{"formula": "La5InS4", "sg": "I4/m, no. 87", "xc": "r2SCAN+rVV10", "unscreened intraband plasma energy [eV]": 2.93, "lowest bare plasma energy over all polarisations [eV]": 2.65, "lowest plasmon energy ħω_pl [eV]": 11.54, "plasmonic FOM (−Re ε/Im ε) at 633 nm": 0.16, "solar energy absorption of an opaque layer [%]": 54, "daylight transmission at 10 nm thickness [%]": 53}
{"formula": "LiGaSi", "sg": "F-43m", "case": "(110) surface, 4.1 Å film", "xc": "HISS", "surface ionisation energy [eV]": 3.7}
{"formula": "IrCo3", "sg": "Pm-3m, no. 221", "case": "cell parameters taken from IrPd3", "xc": "r²SCAN", "remark": "doubtful", "density of states within about 0.2 eV of the Fermi energy [states/eV per atom]": 0.856}
{"formula": "NaLi2TaO4", "sg": "I-42m, no. 121", "xc": "r²SCAN", "cohesive energy with SOC [eV atom⁻¹]": 5.47}
{"formula": "α-quartz SiO2", "sg": "P3221", "xc": "G0W0+BSE", "lowest direct exciton binding energy [eV]": 1.229, "589 nm refractive index with excitonic contributions included": 1.569, "experimental value": "exciton binding energy 0.6 eV (α-quartz, single crystal, approximate, absorption edge minus first exciton peak), refractive index 1.553 (quartz, at 589.3 nm, 293 K)"}
{"formula": "Zn2V2O7 (021) (C2/m) covered by CeO2 (110) (Fm-3m)", "xc": "r2SCAN+rVV10", "work of separation [J/m^2]": 1.14, "closest atomic contact across the interface [Å]": 2.00, "interfacial dipole energy [eV]": -2.88}
{"formula": "CaNiUS3", "sg": "Cmcm, no. 63", "xc": "r²SCAN", "magnetic polarization J [T]": 0.19}
{"formula": "TlCeSe2", "sg": "R-3m, no. 166", "xc": "r2SCAN+rVV10", "bulk elastic modulus [GPa]": 42}
{"formula": "Ge3Te2Se", "sg": "C2/m, no. 12", "xc": "r2SCAN+rVV10", "calculated smallest valence-to-conduction band separation at the same k-point [eV]": 0.18, "calculated energy gap including spin-orbit interaction [eV]": 0.06}
{"formula": "Bi5CuS8", "sg": "C2/m, no. 12", "xc": "r2SCAN+rVV10", "E_form [eV atom⁻¹]": -0.4}
{"formula": "C8H12Cl2CuN6", "sg": "P21/c, no. 14", "xc": "r2SCAN+rVV10", "V/N [A^3/atom]": 11}
{"formula": "TlCdFe2Cl8", "sg": "P1, no. 1", "xc": "r2SCAN+U+rVV10", "spin contribution to the total magnetic moment with SOC [μB per formula unit]": 1.00}
{"formula": "CaHe2SnF6", "sg": "Fm-3m, no. 225", "xc": "PET-MAD-S 1.6 (machine-learned potential)", "E_form [eV atom⁻¹]": -2.6}
{"formula": "CuRhSnS4", "sg": "Imma, no. 74", "xc": "r²SCAN", "root mean square displacement (RMSD) of Sn along the crystallographic a axis at 298 K [Å]": 0.085, "rms displacement of Sn along the b axis at 298 K [Å]": 0.075, "rms vibrational amplitude of tin in the c direction at 298 K [Å]": 0.076, "root mean square displacement (RMSD) of S along the crystallographic a axis at 298 K [Å]": 0.074, "rms displacement of S along the b axis at 298 K [Å]": 0.078, "rms vibrational amplitude of sulfur in the c direction at 298 K [Å]": 0.075}
{"formula": "Cs2Mn3Te4", "sg": "Ibam, no. 72", "case": "(011) facet, top layer Mn, then Te", "xc": "r2SCAN+rVV10", "Mn surface-atom displacement along the outward normal, referenced to the slab center [Å]": -2.13}
{"formula": "Fe3Al9Si", "sg": "P63/mmc, no. 194", "xc": "r²SCAN", "C11 [GPa]": 247, "C12 [GPa]": 83.4, "C13 [GPa]": 48.8, "C33 [GPa]": 245, "C44 [GPa]": 87.5}
{"formula": "Ba2Mg4Sn3Bi", "sg": "P-4m2", "xc": "r²SCAN", "average Bader charge of Ba [e]": 1.26, "average Bader charge of Mg [e]": 1.44, "average Bader charge of Sn [e]": -2.28, "average Bader charge of Bi [e]": -1.43}
{"formula": "Ba4SrSn3O12", "sg": "Im-3m, no. 229", "xc": "r²SCAN", "magnetic moment per atom [μB/atom]": 0.1}
{"formula": "Gd3NbO7", "sg": "Pc", "xc": "r²SCAN", "average QTAIM atomic volume of Gd [Å^3]": 14.9, "average QTAIM atomic volume of Nb [Å^3]": 9.6, "average QTAIM atomic volume of O [Å^3]": 14.4}
{"formula": "Cs2TaClF6", "sg": "C2/m", "xc": "r²SCAN", "E_hull [meV/atom]": 38, "cohesive energy [eV atom⁻¹]": 4.83, "crystallographic density D_x [g cm⁻³]": 4.36, "formation energy per atom including spin-orbit coupling [eV atom⁻¹]": -3.239}
{"formula": "ordered ZnS0.25Se0.75", "sg": "Cm, no. 8", "case": "neutral selenium monovacancy (VSe) (site 2 of 3), 32-atom host supercell", "xc": "evGW0@r2SCAN", "calculated widest DOS gap near the Fermi level E_F [eV]": 3.177, "calculated electronic gap between occupied and empty levels [eV]": 3.177}
{"formula": "ZnTe", "sg": "P6422", "case": "-2.4% uniaxial strain along [1-100]", "xc": "evGW0@r2SCAN", "calculated minimum direct band gap [eV]": 1.671, "experimental value": "unstrained ZnTe (cubic, F-43m): band gap 2.25 eV (300 K)"}
{"formula": "BaIr4B4", "sg": "P42/n, no. 86", "case": "193Ir Mössbauer spectrum", "xc": "r²SCAN", "δ_IS (Ir, rel. to Ir metal) [mm/s]": 0.05}
{"formula": "ordered NiSn0.5Ge0.5", "sg": "P-6m2, no. 187", "xc": "r²SCAN", "position of the reflectivity dip [nm]": 420, "reflectance at the dip minimum [%]": 41}
{"formula": "CsPdSe", "sg": "C2/m, no. 12", "xc": "r2SCAN+rVV10", "shortest Pd–Se distance [Å]": 2.44, "shortest Cs–Pd distance [Å]": 3.39}
{"formula": "Sc2C", "sg": "P63mc, no. 186", "xc": "r²SCAN", "remark": "doubtful", "resistivity ρ at 300 K [μΩ·cm]": 49}
{"formula": "Ru7Co", "sg": "R-3m, no. 166", "xc": "GGA-PBEsol", "magnetic moment per atom [μB/atom]": 0.2}
{"formula": "TaNbAs2P2", "sg": "P-1", "xc": "r²SCAN", "crystallographic density D_x [g cm⁻³]": 7.835, "average nearest-neighbor distance [Å]": 2.545, "unit cell dimension a [Å]": 4.843, "b-axis length [Å]": 6.687, "c-axis length [Å]": 7.028, "mean interatomic distance between niobium and its 11 nearest neighbouring atoms [Å]": 2.803}
{"formula": "Mg3PtAu2Ga3", "sg": "P-62m, no. 189", "xc": "r²SCAN", "reflectivity at 450 nm [%]": 55, "reflectivity at 550 nm [%]": 73, "reflectivity at 633 nm [%]": 77, "reflectivity at 650 nm [%]": 77}
{"formula": "FeRhAl2", "sg": "P4/nmm", "xc": "r²SCAN", "V/N [A^3/atom]": 13}
{"formula": "BaMgVF7", "sg": "P21/c", "xc": "HSE06", "maximum absolute local magnetic moment on V (atomic-sphere integration) [μ_B]": 1.51}
{"formula": "ThCuPO", "sg": "P4/nmm", "xc": "WC", "589 nm reflectivity [%]": 45.18, "index of refraction at 589 nm": 4.502, "k at 589 nm": 1.606, "index of refraction at 193 nm": 2.146, "k at 193 nm": 2.201}